orthorhombic iron cobalt copper boride (Fe₂CoCuB₄) (Imm2, No. 44), uniaxial [100] strain of -2.4%; DFT-PBEsol; distance from Fe to its farthest first-shell neighbor 2.147 angstrom; mean strain normal to the load axis 0.810 %